DFT results

AlB2-type BaGa2 by DFT (PBEsol) → conventional cell volume 83.24 Å³, number of formula units Z 1
trigonal CdS6Zn5 (#156) by DFT (PBE) → conventional cell volume 253.3 Å³, number of formula units Z 1, volume per atom 21.11 Å³
rhombohedral Bi2S3 (#166) by HSE06+D3 → conventional cell volume (hexagonal axes, 15 atoms) 395.7 Å³, volume per atom 26.38 Å³
monoclinic AsC2SeY4 (#10) by PET-MAD-S 1.6 (machine-learned potential) → conventional cell volume (Z = 1) 161.7 Å³
Sc8Te3S5Se2 (P1) by MACE-MPA-0 (machine-learned potential) → conventional cell volume (18 atoms) 403.6 Å³
cubic MnN2O6 (#205) by r²SCAN+rVV10 → conventional cell volume (36 atoms) 434.9 Å³
rhombohedral Mo4Se3 (#166) by PET-OMAD-S (machine-learned potential) → conventional cell volume (hexagonal axes) 344.6 Å³, number of atoms in the cell 21
PbSe (F-43m) by DFT (LDA) → conventional cell volume 296.6 Å³, number of atoms in the cell 8, volume per atom 37.08 Å³
cubic PbSe2 (#205) by MACE-MPA-0 (machine-learned potential) → conventional cell volume (12 atoms) 383.9 Å³
hexagonal Al3Ge2La3Ni (#189) by DFT (LDA) → conventional cell volume 188.6 Å³, number of formula units Z 1
hexagonal BrClZr (#187) by r²SCAN+rVV10 → conventional cell volume 139.0 Å³, number of atoms in the cell 6
ε-Bi2O3 by DFT (r2SCAN) → conventional cell volume (20 atoms) 363.6 Å³